Computed values

r²SCAN's bands fitted to HSE06's (with spin-orbit coupling) run on ordered Hg0.5Zn0.5Se [I-42d, No. 122] finished: Eg of the adopted band structure in HSE06 with spin-orbit interaction = 0.88 eV
r²SCAN's bands fitted to HSE06's (with spin-orbit coupling) run on Ba3Mo2O9 [R-3c, No. 167] finished: Eg of the adopted band structure in HSE06 with spin-orbit interaction = 4.21 eV
r²SCAN's bands fitted to HSE06's (with spin-orbit coupling) run on Si2TeS2 [Cc] finished: Eg of the adopted band structure in HSE06 with spin-orbit interaction = 2.18 eV
r²SCAN's bands fitted to HSE06's (with spin-orbit coupling) run on Sc4C3 [I-43d] finished: Eg of the adopted band structure in HSE06 with spin-orbit interaction = 1.04 eV